Simulation summary

formula, symmetry, method, average distance from the Sn site to its 3 nearest neighbors [Å]
monoclinic Sn2ZnO2Cl2, C2/m, HSE06, 2.219